Calculated properties

Formula  Space group  Functional  Remark  Result
Cs7Fe4As4Br5  #123  DFT-r2SCAN  -  magnetic moment 0.00 μB per formula unit
Hf2Al3C4  P63/mmc  DFT-r2SCAN  -  total spin moment 0.00 μB per formula unit
Ni2HfTiO6  #146  PBEsol+U  another spin order may be lower  total spin moment per formula unit 4.0 μB
Co3Pd  #139  DFT-HSE06  -  magnetic moment per formula unit 6.33 μB
Co3O4  #227  HSE03  -  net magnetic moment 0.00 μB/formula unit
La2TaNb(PO4)4(SO4)2  #1  DFT-HSE06  -  magnetic moment 0.00 μB/formula unit
MnGeO3  #155  AM05  not the ground state  magnetic moment 5.00 μB/formula unit
B2 SiCo  -  DFT-PBEsol  -  total magnetic moment per formula unit 0.61 μB